Computed values

formula	space group	system	method	remark	result
ruarsite (RuAsS)	-	holes	HSE06 + SOC	-	highest power factor over relaxation time (300 K) 23 ×10¹⁰ W/(m K² s); highest power factor over relaxation time (600 K) 54 ×10¹⁰ W/(m K² s); highest power factor over relaxation time (900 K) 72 ×10¹⁰ W/(m K² s)
tetragonal Ag₂ZnSiTe₄	I-42m, tetragonal	electron transport	HSE06 + SOC	-	highest power factor over relaxation time (with a coefficient of at least 100 microvolt per K, 300 K) 4.4 ×10¹⁰ W/(m K² s); highest power factor over relaxation time (with a coefficient of at least 100 microvolt per K, 600 K) 14 ×10¹⁰ W/(m K² s); highest power factor over relaxation time (with a coefficient of at least 100 microvolt per K, 900 K) 29 ×10¹⁰ W/(m K² s)
Ti2Ru3As2	R3m	holes	r2SCAN + SOC	The undoped crystal's own electrons and holes change the coefficient by 10 μV/K or more up to 10¹⁸ per cm³ at 600 K and up to 10¹⁹ at 900 K, and the second set's often at heavier doping and lower temperature too. Those values hang on the gap, and on giving electrons and holes the same relaxation time. r2SCAN usually makes a gap too narrow. HSE06 gives these bands a gap of 0.86 eV	highest power factor over relaxation time (300 K) 8.0 ×10¹⁰ W/(m K² s); highest power factor over relaxation time (600 K) 26 ×10¹⁰ W/(m K² s); highest power factor over relaxation time (900 K) 47 ×10¹⁰ W/(m K² s)
orthorhombic Ag₂S	P2₁2₁2₁, orthorhombic	holes	r2SCAN + SOC	The undoped crystal's own electrons and holes change the coefficient by 10 μV/K or more up to 10²⁰ per cm³ at 300 K, up to 10²⁰ at 600 K and up to 10²⁰ at 900 K, and the second set's often at heavier doping and lower temperature too. Those values, of which some even have their sign reversed, hang on the overlap, and on giving electrons and holes the same relaxation time. r2SCAN can close a real gap. HSE06 gives these bands a gap of 0.11 eV	highest power factor over relaxation time (300 K) 6.1 ×10¹⁰ W/(m K² s); highest power factor over relaxation time (600 K) 19 ×10¹⁰ W/(m K² s); highest power factor over relaxation time (900 K) 30 ×10¹⁰ W/(m K² s)
rhombohedral InIrSe₃	R-3, rhombohedral	electron transport	HSE06 + SOC	-	highest power factor over relaxation time (with a coefficient of at least 100 microvolt per K, 300 K) 1.4 ×10¹⁰ W/(m K² s); highest power factor over relaxation time (with a coefficient of at least 100 microvolt per K, 600 K) 18 ×10¹⁰ W/(m K² s)
monoclinic LaY₂In₃Te₆	C2/m, monoclinic	electron transport	r2SCAN + SOC	The undoped crystal's own electrons and holes change the coefficient by 10 μV/K or more up to 10¹⁸ per cm³ at 300 K, up to 10²⁰ at 600 K and up to 10²⁰ at 900 K, and the second set's often at heavier doping and lower temperature too. Those values, of which some even have their sign reversed, hang on the gap, and on giving electrons and holes the same relaxation time. r2SCAN usually makes a gap too narrow. HSE06 gives these bands a gap of 0.28 eV	highest power factor over relaxation time (300 K) 19 ×10¹⁰ W/(m K² s); highest power factor over relaxation time (600 K) 39 ×10¹⁰ W/(m K² s); highest power factor over relaxation time (900 K) 52 ×10¹⁰ W/(m K² s)
Cu2CdSnSeS3	Cm	electrons	r2SCAN + SOC	The undoped crystal's own electrons and holes change the coefficient by 10 μV/K or more up to 10¹⁸ per cm³ at 600 K and up to 10¹⁹ at 900 K, and the second set's often at heavier doping and lower temperature too. Those values hang on the gap, and on giving electrons and holes the same relaxation time. r2SCAN usually makes a gap too narrow. HSE06 gives these bands a gap of 0.97 eV	highest power factor over relaxation time (with a coefficient of at least 100 microvolt per K, 600 K) 2.8 ×10¹⁰ W/(m K² s); highest power factor over relaxation time (with a coefficient of at least 100 microvolt per K, 900 K) 6.6 ×10¹⁰ W/(m K² s)
monoclinic La₄N₂Se₃	C2/c, monoclinic	holes	r2SCAN + SOC	-	highest power factor over relaxation time (300 K) 16 ×10¹⁰ W/(m K² s); highest power factor over relaxation time (600 K) 21 ×10¹⁰ W/(m K² s); highest power factor over relaxation time (900 K) 23 ×10¹⁰ W/(m K² s)
4H-SiC	P6₃mc, hexagonal	electron transport	r2SCAN + SOC	-	highest power factor over relaxation time (with a coefficient of at least 100 microvolt per K, 300 K) 8.4 ×10¹⁰ W/(m K² s); highest power factor over relaxation time (with a coefficient of at least 100 microvolt per K, 600 K) 44 ×10¹⁰ W/(m K² s)
AgBiSnS3	P21/m	electrons	HSE06 + SOC	-	highest power factor over relaxation time (300 K) 15 ×10¹⁰ W/(m K² s); highest power factor over relaxation time (600 K) 37 ×10¹⁰ W/(m K² s); highest power factor over relaxation time (900 K) 52 ×10¹⁰ W/(m K² s)
trigonal ZnTiTeO₆	P-31c, trigonal	electron transport	HSE06 + SOC	-	highest power factor over relaxation time (300 K) 9.6 ×10¹⁰ W/(m K² s); highest power factor over relaxation time (600 K) 20 ×10¹⁰ W/(m K² s); highest power factor over relaxation time (900 K) 26 ×10¹⁰ W/(m K² s)
hexagonal Li₂Pd	P6/mmm, hexagonal	electron transport	r2SCAN + SOC	The undoped crystal's own electrons and holes change the coefficient by 10 μV/K or more up to 10²¹ per cm³ at 300 K, up to 10²¹ at 600 K and up to 10²¹ at 900 K, and the second set's often at heavier doping and lower temperature too. Those values hang on the overlap, and on giving electrons and holes the same relaxation time. HSE06 gives these bands no gap	highest power factor over relaxation time (300 K) 1.0 ×10¹⁰ W/(m K² s); highest power factor over relaxation time (600 K) 3.7 ×10¹⁰ W/(m K² s); highest power factor over relaxation time (900 K) 8.1 ×10¹⁰ W/(m K² s)
Ag3Sn2Si3P6	I-43m	electrons	r2SCAN + SOC	The undoped crystal's own electrons and holes change the coefficient by 10 μV/K or more up to 10¹⁹ per cm³ at 600 K and up to 10²⁰ at 900 K, and the second set's often at heavier doping and lower temperature too. Those values hang on the gap, and on giving electrons and holes the same relaxation time. r2SCAN usually makes a gap too narrow. HSE06 gives these bands a gap of 0.49 eV	highest power factor over relaxation time (300 K) 10 ×10¹⁰ W/(m K² s); highest power factor over relaxation time (600 K) 30 ×10¹⁰ W/(m K² s); highest power factor over relaxation time (900 K) 45 ×10¹⁰ W/(m K² s)
HgCdSeS	R3m	electrons	r2SCAN + SOC	The undoped crystal's own electrons and holes change the coefficient by 10 μV/K or more up to 10¹⁸ per cm³ at 600 K and up to 10¹⁹ at 900 K, and the second set's often at heavier doping and lower temperature too. Those values hang on the gap, and on giving electrons and holes the same relaxation time. r2SCAN usually makes a gap too narrow. HSE06 gives these bands a gap of 0.58 eV	highest power factor over relaxation time (300 K) 0.68 ×10¹⁰ W/(m K² s); highest power factor over relaxation time (600 K) 2.1 ×10¹⁰ W/(m K² s); highest power factor over relaxation time (900 K) 4.3 ×10¹⁰ W/(m K² s)
tetragonal LaAlO₃	I4/mcm, tetragonal	holes	r2SCAN + SOC	-	highest power factor over relaxation time (300 K) 39 ×10¹⁰ W/(m K² s); highest power factor over relaxation time (600 K) 73 ×10¹⁰ W/(m K² s); highest power factor over relaxation time (900 K) 88 ×10¹⁰ W/(m K² s)
monoclinic Y(SeO₃)F	P2₁/c, monoclinic	holes	HSE06 + SOC	-	highest power factor over relaxation time (300 K) 15 ×10¹⁰ W/(m K² s); highest power factor over relaxation time (600 K) 21 ×10¹⁰ W/(m K² s); highest power factor over relaxation time (900 K) 21 ×10¹⁰ W/(m K² s)
rhombohedral RbTlO₂	R-3m, rhombohedral	electron transport	HSE06 + SOC	-	highest power factor over relaxation time (300 K) 2.3 ×10¹⁰ W/(m K² s); highest power factor over relaxation time (600 K) 6.2 ×10¹⁰ W/(m K² s); highest power factor over relaxation time (900 K) 11 ×10¹⁰ W/(m K² s)
VO(AsO4)	Pnma	electrons	HSE06 + SOC	The electrons are so heavy that they may hop rather than move in bands, which the calculation assumes	highest power factor over relaxation time (300 K) 9.4 ×10¹⁰ W/(m K² s); highest power factor over relaxation time (600 K) 12 ×10¹⁰ W/(m K² s); highest power factor over relaxation time (900 K) 13 ×10¹⁰ W/(m K² s)
orthorhombic Nd₄O₄Se₃	Amm2, orthorhombic	electron transport	HSE06 hybrid DFT	-	highest power factor over relaxation time (300 K) 14 ×10¹⁰ W/(m K² s); highest power factor over relaxation time (600 K) 42 ×10¹⁰ W/(m K² s); highest power factor over relaxation time (900 K) 71 ×10¹⁰ W/(m K² s)
triclinic Sr₃Ge₂B₆O₁₆	P-1, triclinic	holes	r2SCAN + SOC	The holes are so heavy that they may hop rather than move in bands, which the calculation assumes	highest power factor over relaxation time (300 K) 6.2 ×10¹⁰ W/(m K² s); highest power factor over relaxation time (600 K) 7.0 ×10¹⁰ W/(m K² s); highest power factor over relaxation time (900 K) 6.7 ×10¹⁰ W/(m K² s)
rhombohedral CaBiO₃	R3, rhombohedral	holes	r2SCAN + SOC	-	highest power factor over relaxation time (300 K) 14 ×10¹⁰ W/(m K² s); highest power factor over relaxation time (600 K) 21 ×10¹⁰ W/(m K² s); highest power factor over relaxation time (900 K) 21 ×10¹⁰ W/(m K² s)
hexagonal Sr₃(BO₃)P	P6₃/mmc, hexagonal	holes	HSE06 + SOC	-	highest power factor over relaxation time (300 K) 30 ×10¹⁰ W/(m K² s); highest power factor over relaxation time (600 K) 44 ×10¹⁰ W/(m K² s)
quartz-type GaPO₄	-	holes	HSE06 + SOC	The holes are so heavy that they may hop rather than move in bands, which the calculation assumes	highest power factor over relaxation time (300 K) 12 ×10¹⁰ W/(m K² s); highest power factor over relaxation time (600 K) 11 ×10¹⁰ W/(m K² s); highest power factor over relaxation time (900 K) 11 ×10¹⁰ W/(m K² s)
rhombohedral Ca₂NBr	R-3m, rhombohedral	electron transport	HSE06 + SOC	-	highest power factor over relaxation time (300 K) 12 ×10¹⁰ W/(m K² s); highest power factor over relaxation time (600 K) 32 ×10¹⁰ W/(m K² s); highest power factor over relaxation time (900 K) 58 ×10¹⁰ W/(m K² s)
monoclinic SeS	C2, monoclinic	electron transport	r2SCAN + SOC	-	highest power factor over relaxation time (with a coefficient of at least 100 microvolt per K, 300 K) 10 ×10¹⁰ W/(m K² s)
Cu2ZnSnSe3S	P1	electrons	HSE06 + SOC	-	highest power factor over relaxation time (300 K) 3.7 ×10¹⁰ W/(m K² s); highest power factor over relaxation time (600 K) 12 ×10¹⁰ W/(m K² s); highest power factor over relaxation time (900 K) 22 ×10¹⁰ W/(m K² s)
cubic Mg₂Sn	-	electron transport	r2SCAN + SOC	The undoped crystal's own electrons and holes change the coefficient by 10 μV/K or more up to 10¹⁹ per cm³ at 300 K, up to 10²⁰ at 600 K and up to 10²⁰ at 900 K, and the second set's often at heavier doping and lower temperature too. Those values hang on the gap, and on giving electrons and holes the same relaxation time. r2SCAN usually makes a gap too narrow. HSE06 gives these bands a gap of 0.03 eV	highest power factor over relaxation time (300 K) 18 ×10¹⁰ W/(m K² s); highest power factor over relaxation time (600 K) 63 ×10¹⁰ W/(m K² s); highest power factor over relaxation time (900 K) 120 ×10¹⁰ W/(m K² s)
tetragonal Ga₂SiTe	I-42d, tetragonal	holes	HSE06 + SOC	-	highest power factor over relaxation time (300 K) 6.7 ×10¹⁰ W/(m K² s); highest power factor over relaxation time (600 K) 25 ×10¹⁰ W/(m K² s); highest power factor over relaxation time (900 K) 52 ×10¹⁰ W/(m K² s)
hexagonal LaPdSb	P6₃/mmc, hexagonal	holes	HSE06 + SOC	-	highest power factor over relaxation time (300 K) 1.6 ×10¹⁰ W/(m K² s); highest power factor over relaxation time (600 K) 4.3 ×10¹⁰ W/(m K² s); highest power factor over relaxation time (900 K) 8.4 ×10¹⁰ W/(m K² s)
cubic Ca₆HfS₈	Fm-3m, cubic	electron transport	HSE06 + SOC	-	highest power factor over relaxation time (with a coefficient of at least 100 microvolt per K, 300 K) 9.8 ×10¹⁰ W/(m K² s)
monoclinic ScB₃O₆	C2, monoclinic	electron transport	r2SCAN + SOC	-	highest power factor over relaxation time (300 K) 8.5 ×10¹⁰ W/(m K² s); highest power factor over relaxation time (600 K) 15 ×10¹⁰ W/(m K² s); highest power factor over relaxation time (900 K) 19 ×10¹⁰ W/(m K² s)
tetragonal Zn₂SnSiAs₄	I-4, tetragonal	electron transport	HSE06 + SOC	-	highest power factor over relaxation time (with a coefficient of at least 100 microvolt per K, 300 K) 3.7 ×10¹⁰ W/(m K² s); highest power factor over relaxation time (with a coefficient of at least 100 microvolt per K, 600 K) 35 ×10¹⁰ W/(m K² s)